Computed values

rhombohedral Pa3LiK3S8 (R-3m, No. 166) by r2SCAN+rVV10 -> formation energy -1.75 eV/atom
cubic TaHf3N (Pm-3m, No. 221) by r²SCAN -> formation energy -0.76 eV/atom
Pd4As (P-421c) by GGA-PBEsol -> formation energy -0.30 eV/atom
La2InCu (Fm-3m) by GGA-PBEsol -> formation energy -0.23 eV/atom
double perovskite WZnBa2O6 by PBE+U -> formation energy -2.61 eV/atom
orthorhombic Ti2BC (Amm2, No. 38) by GGA-PBEsol -> formation energy -0.81 eV/atom
monoclinic Al5N3As2 (Cm, No. 8) by r2SCAN+D3(BJ) (remark: doubtful: it includes the strain energy of another functional's geometry) -> formation energy -0.96 eV/atom
orthorhombic WRuCo4Si4 (Cmmm, No. 65) by MACE-MPA-0 (machine-learned potential) -> formation energy -0.19 eV/atom